Calculated properties

1. Ca1 Na1 S3 Se1 Ta1 (Pnma): r2SCAN+rVV10 conventional cell volume 746.5 Å³, number of atoms in the cell 28
2. Ca16 O48 Y1 Zr15 (P-1): r2SCAN0 conventional cell volume (Z = 1) 1026 Å³
3. Hf3ZrPt4Ge4 (P-43m): PBEsol conventional cell volume (12 atoms) 228.6 Å³
4. Ag1 Zr4 (I4/m): PBEsol conventional cell volume 209.0 Å³, number of formula units Z 2
5. L12 Pt3Ni (Pm-3m): SCAN conventional cell volume (4 atoms) 55.21 Å³
6. Hg10 Pb1 S8 Se4 Tc1 (P1): r2SCAN+rVV10 conventional cell volume 575.5 Å³, number of atoms in the cell 24
7. O4 Sc4 Se4 Ti1 (C2/m): PBEsol conventional cell volume 417.5 Å³, number of atoms in the cell 26
8. La6RuIr (R-3): r²SCAN conventional cell volume (hexagonal axes, Z = 3) 847.2 Å³, volume per atom 35.30 Å³
9. β-HfMo<sub>2</sub>O<sub>8</sub>: PBEsol conventional cell volume 563.4 Å³, number of formula units Z 4
10. Al2 As6 B1 Ga1 In2 (Cm): SOGGA11 conventional cell volume (24 atoms) 547.0 Å³, volume per atom 22.79 Å³
11. B1 Mo1 Ni1 (P4/nbm): PBEsol conventional cell volume (24 atoms) 247.6 Å³
12. AuAg2Zn (P4/mmm): r²SCAN conventional cell volume 66.09 Å³, number of formula units Z 1, volume per atom 16.52 Å³
13. Ba1 Mg1 O6 Se2 (R-3): r²SCAN conventional cell volume (hexagonal axes) 447.3 Å³, number of atoms in the cell 30, volume per atom 14.91 Å³
14. Ir4 P4 Sc1 Ta2 Y1 (Pm): PBEsol conventional cell volume 211.2 Å³, number of formula units Z 1, volume per atom 17.60 Å³
15. Al1 Br1 Cl5 Rb1 (P1): PBEsol conventional cell volume 270.0 Å³, number of formula units Z 1
16. Na3 Se1 (Pm-3m): PBE conventional cell volume (Z = 1) 100.6 Å³